crystal, space group, system, theory, remark, result
orthorhombic dicalcium silicide, Pnma, n-type carriers, r2SCAN+SOC, "The undoped crystal's own electrons and holes change the coefficient by 10 μV/K or more up to 10¹⁸ per cm³ at 600 K and up to 10¹⁹ at 900 K, and the second set's often at heavier doping and lower temperature too. Those values hang on the gap, and on giving electrons and holes the same relaxation time. r2SCAN usually makes a gap too narrow. HSE06 gives these bands a gap of 0.71 eV", "highest power factor over relaxation time (with a coefficient of at least 100 microvolt per K, 300 K) 3.3 ×10¹⁰ W/(m K² s); highest power factor over relaxation time (with a coefficient of at least 100 microvolt per K, 600 K) 25 ×10¹⁰ W/(m K² s)"
GaAlSb2, I-42d, electrons, HSE06+SOC, -, highest power factor over relaxation time (300 K) 23 ×10¹⁰ W/(m K² s); highest power factor over relaxation time (600 K) 71 ×10¹⁰ W/(m K² s); highest power factor over relaxation time (900 K) 130 ×10¹⁰ W/(m K² s)
Mg3(BO3)2, Pnnm, electrons, r2SCAN+SOC, -, highest power factor over relaxation time (300 K) 2.9 ×10¹⁰ W/(m K² s); highest power factor over relaxation time (600 K) 8.0 ×10¹⁰ W/(m K² s); highest power factor over relaxation time (900 K) 15 ×10¹⁰ W/(m K² s)
Ca₂As, I4/mmm, n-type carriers, r2SCAN+SOC, "The undoped crystal's own electrons and holes change the coefficient by 10 μV/K or more up to 10²⁰ per cm³ at 300 K, up to 10²⁰ at 600 K and up to 10²¹ at 900 K, and the second set's often at heavier doping and lower temperature too. Those values hang on the overlap, and on giving electrons and holes the same relaxation time. r2SCAN can close a real gap. HSE06 gives these bands a gap of 0.39 eV", highest power factor over relaxation time (300 K) 3.2 ×10¹⁰ W/(m K² s); highest power factor over relaxation time (600 K) 6.6 ×10¹⁰ W/(m K² s); highest power factor over relaxation time (900 K) 14 ×10¹⁰ W/(m K² s)
MgZnSeS, P3m1, valence-band holes, r2SCAN+SOC, -, highest power factor over relaxation time (300 K) 5.8 ×10¹⁰ W/(m K² s); highest power factor over relaxation time (600 K) 20 ×10¹⁰ W/(m K² s); highest power factor over relaxation time (900 K) 38 ×10¹⁰ W/(m K² s)
InGeSe3, P-31m, holes, r2SCAN+SOC, "The undoped crystal's own electrons and holes change the coefficient by 10 μV/K or more up to 10¹⁸ per cm³ at 900 K, and the second set's often at heavier doping and lower temperature too. Those values hang on the gap, and on giving electrons and holes the same relaxation time. r2SCAN usually makes a gap too narrow. HSE06 gives these bands a gap of 1.38 eV", highest power factor over relaxation time (300 K) 16 ×10¹⁰ W/(m K² s); highest power factor over relaxation time (600 K) 33 ×10¹⁰ W/(m K² s); highest power factor over relaxation time (900 K) 47 ×10¹⁰ W/(m K² s)
SrCa₅O₆, C2/m, n-type carriers, r2SCAN+SOC, -, highest power factor over relaxation time (300 K) 11 ×10¹⁰ W/(m K² s); highest power factor over relaxation time (600 K) 32 ×10¹⁰ W/(m K² s); highest power factor over relaxation time (900 K) 55 ×10¹⁰ W/(m K² s)
vacancy-ordered double perovskite cesium tin(IV) iodide, -, valence-band holes, HSE06+SOC, -, "highest power factor over relaxation time (with a coefficient of at least 100 microvolt per K, 300 K) 7.0 ×10¹⁰ W/(m K² s)"